crystal & symmetry & system & method & cutoff frequency for 50% of the phonon heat transport in 100 nm grains [cm-1] & cutoff frequency for 90% of the phonon heat transport in 100 nm grains [cm-1] \\
\hline
LaSb3O9 & Cmcm & at 300 K & r2SCAN & 85 & 265 \\
As2F12Pd & P-1 & for T = 300 K & r²SCAN+rVV10 & 45 & 184 \\
AgCu2VSe4 & P-42m & at 600 K & r2SCAN & 31 & 68 \\
AgLaOTe & P4/nmm & for T = 300 K & r2SCAN & 102 & 349 \\